formula, functional, remark, result
Fe3Si(111)/InN(10-10) stack, r2SCAN+rVV10 with HSE06 band edges, this method failed a lab check: a barrier's change between two metals on one substrate, n-type barrier height -0.796 eV; p-type barrier height 1.48 eV
Si0.9Nb0.1O2.05/Si gate stack, r2SCAN with hybrid band edges, a learned potential made the glass; this method failed its lab check, conduction band discontinuity ΔEc (positive if higher in Si0.9Nb0.1O2.05) 2.10 eV; valence band discontinuity ΔEv (positive if higher in Si) 5.392 eV
hexagonal YSi2(10-10)/RuS2(100) stack, r2SCAN+rVV10 with HSE06 band edges, this method failed a lab check: a barrier's change between two metals on one substrate, n-type barrier height -0.00395 eV; p-type barrier height 1.75 eV
β-MoTe2(001)/Rb2PbCl6(111) stack, r2SCAN+rVV10 with HSE06 band edges, this method failed a lab check: a barrier's change between two metals on one substrate, n-type barrier height 0.10 eV; p-type barrier height 2.18 eV
TaSi2 on AlGaN2(10-10), r2SCAN with HSE06 band edges, this method failed its lab check, n-type barrier height 1.53 eV; p-type barrier height 2.66 eV
Sc0.6Ti0.4O1.7/Ge gate stack, r2SCAN with hybrid band edges, a learned potential made the glass; this method failed its lab check, conduction band discontinuity ΔEc (positive if higher in Sc0.6Ti0.4O1.7) 1.758 eV; valence band discontinuity ΔEv (positive if higher in Ge) 2.856 eV
Mg(10-11)/YF3(010) stack, r2SCAN+rVV10 with HSE06 band edges, this method failed a lab check: a barrier's change between two metals on one substrate, n-type barrier height 2.47 eV; p-type barrier height 7.85 eV
Fm-3m Ag(111) on R-3c Ba3W2O9(11-23), r2SCAN+rVV10 with HSE06 band edges, this method failed a lab check: a barrier's change between two metals on one substrate, n-type barrier height 1.36 eV; p-type barrier height 3.56 eV